Calculated properties

* MgHgSn₂P₄ [I4̄, No. 82], Va(P) center: r2SCAN+rVV10 with HSE06 band edges (remark: further charges may be stable) ε(−1/0) − Ev 0.84 eV, Ec − ε(−1/0) 0.51 eV
* HfO₂ (hafnium oxide) [Pca2₁, No. 29], W(Hf) center: r2SCAN with HSE06 band edges (remark: further charges may be stable) ε(−4/−3) − Ev 5.24 eV, Ec − ε(−4/−3) 0.85 eV